Simulation summary

r2SCAN+U predicts that spinel CdFe2O4 has a single-crystal elastic constant C11 of 209 GPa, a single-crystal elastic constant C12 of 151 GPa and a single-crystal elastic constant C44 of 74.8 GPa.
hybrid DFT (HSE06) gives Pb3TiO6 (Cmc21) an optical permittivity ε_opt of 5.34, a refractive index of 2.31, a birefringence of 0.015, a normal-incidence reflectivity from ε_∞ of 0.157 and an electronic polarizability of 21.9 Å³ per formula unit.
hybrid DFT (HSE06) gives FrMnFeF6 (Imma) a max abs(m) in Mn atomic spheres of 4.20 Bohr magnetons, a max abs(m) in Fe atomic spheres of 4.10 Bohr magnetons and a max abs(m) in F atomic spheres of 0.13 Bohr magnetons.
r2SCAN+rVV10 gives MnRhSe2 (Pmm2) a principal EFG component V_zz at the Mn site of 2.29 ×10²¹ V/m², a manganese electric field gradient (EFG) asymmetry parameter of 0.59, a Mn NQCC (absolute value) of 18.3 MHz, a highest-frequency Mn NQR line of 5.18 MHz, a principal EFG component V_zz at the Rh site of 5.10 ×10²¹ V/m² and a rhodium electric field gradient (EFG) asymmetry parameter of 0.20.
DFT (r2SCAN) gives DyMg2In3 (Cmmm) a volume of 23 Å³ per atom.
DFT-PBEsol gives KCdSbCl6 (P312) (-1% biaxial strain in the (0001) plane) (remark: without LO-TO splitting) a maximum zone-center phonon frequency (no LO-TO splitting) of 248 1/cm.
DFT (r2SCAN) gives Y5Si4 (Pnma) a Fermi-level DOS projected onto Y 4d orbitals (per eV per Y atom) of 0.99 and a Fermi-level DOS projected onto Si 3p orbitals (per eV per Si atom) of 0.20.
AFQMC predicts that ZnAlPSe (R3m) has an E_coh per atom of 3.577 eV atom⁻¹.
DFT (r2SCAN) predicts that CaCoPtGe2 (I-4m2) has a Ge 4p PDOS per atom integrated over occupied states of 3.2 and a barycentre of the filled part of the Ge 4p band referenced to the Fermi energy of -3.63 eV.
DFT (r2SCAN) predicts that Hf2ZrVN4 (Pmmm) has a volume of 11 Å³ per atom.
r2SCAN+rVV10 gives the (112) surface of Ac2PtN3 (Immm) a VBM depth below vacuum of 3.2 eV.
r2SCAN's bands fitted to HSE06's (with spin-orbit coupling) predicts that Cu2ZnSiTe4 (I-4) (temperature: 600, bands: hse06, carriers: electrons, doping: 19) has an input bandgap (HSE06+SOC) of 1.09 eV.
DD-RSH-CAM gives interstitial H in M'-LuTaO4 (P2/c) a trap level E_t − E_v (+/-) of 5.01 eV and a trap depth E_c − E_t (+/-) of 1.94 eV.
r2SCAN+rVV10 gives C14H24N6Rb2 (P-1) an average atomic basin volume of rubidium from Bader analysis of 24.2 Å^3, an average atomic basin volume of carbon from Bader analysis of 9.5 Å^3, an average atomic basin volume of nitrogen from Bader analysis of 14.5 Å^3 and an average atomic basin volume of hydrogen from Bader analysis of 5.7 Å^3.
DFT (r2SCAN) predicts that Li3ScSe3 (R-3) has an E_hull of 51 meV atom⁻¹, an E_coh per atom of 3.94 eV atom⁻¹ and a ρ_calc of 3.52 g/cc.
hybrid DFT (HSE06) gives a S vacancy in Mg4TeSe2S (P-4m2) (remark: further charges may be stable) a trap level E_t − E_v (2+/0) of 1.27 eV and a trap depth E_c − E_t (2+/0) of 1.60 eV.